Computed values

Formula & Symmetry & Method & Remark & Result \\
\hline
Co2P & I4/mmm & SevenNet-l3i5 (machine-learned potential) & - & cell volume 69.54 Å³; number of formula units Z 2; volume per atom 11.59 Å³ \\
Ba2TiVO6 & P4/mmm, #123 & r2SCAN & - & cell volume 124.9 Å³; number of formula units Z 1; volume per atom 12.49 Å³ \\
Pt4Co4Ga & I4/mmm & r2SCAN & - & cell volume 240.8 Å³; number of atoms in the cell 18 \\
HfWFe4 & P63mc, #186 & PBEsol & doubtful & cell volume (Z = 2) 149.3 Å³; volume per atom 12.44 Å³ \\